Calculations on Ti3SnN (Pm-3m) with r²SCAN yield an intermediate principal plasma energy normalized to the largest of 1, a total solar absorptance of a smooth, flat surface of 47 %, a daylight transmittance at a film thickness of 200 nm of 0.00 %, a LSPR quality factor −ε′/ε″ (λ = 555 nm) of 0.19, a reflectivity at 555 nm of 58 % and a 555 nm reflectivity contrast between light polarizations of 0 points.